First-principles data

According to r2SCAN+rVV10 with dielectric-dependent hybrid r2SCAN band edges, GaP(110) on top of Ga₂AsP(112) [zincblende (110)], fit 2 (remark: not checked against measurements) has a valence band lineup (GaP measured from Ga₂AsP) of -0.36 eV and a conduction band lineup (GaP measured from Ga₂AsP) of 0.10 eV.
At the Boltzmann equation in PET-MAD, on a structure that the potential relaxed and DFT didn't level, magnesium titanium tungsten oxide (Mg₄TiW₂O₁₂) (R3̄, rhombohedral) (temperature: 300) shows a mean lattice thermal conductivity κL at 300 K (BTE, machine learning potential) of 3.17 W/(m K), a largest principal value of the lattice thermal conductivity tensor at 300 K (machine learning interatomic potential, phonon BTE) of 3.23 W/(m K), a lattice thermal conductivity along the least conductive direction at 300 K (BTE, machine-learned potential) of 3.05 W/(m K), a κL anisotropy (max/min) at 300 K from the phonon BTE with an ML potential of 1.06, an average isotopically pure lattice thermal conductivity at 300 K (BTE, machine-learning potential) of 3.18 W/(m K) and a mean relative phonon linewidth at 300 K (BTE, machine-learning potential) of 4.40 %.